| compound | method | high-frequency dielectric constant with the band gap corrected to the HSE06 value | static dielectric constant with the band gap corrected to the HSE06 value |
|---|---|---|---|
| 1T-HfS2 | PBEsol, with the gap widened to HSE06's | 8.2 | 30.6 |